First-principles data

DFT-r2SCAN predicts that InOs2Pa2 in #127 has a volume of 21.0 Å3/atom.